Simulation summary

a photodiode's simulation (drift-diffusion, with HSE06's gap and AMSET on r2SCAN's bands) run on ordered Mg0.75Hg0.25S in P-43m, cubic finished: photodiode bandwidth = 5.77 GHz, bandwidth-efficiency product = 5.77 GHz, saturation current density = 361.6 A/cm², quantum efficiency at 355 nm = 100 %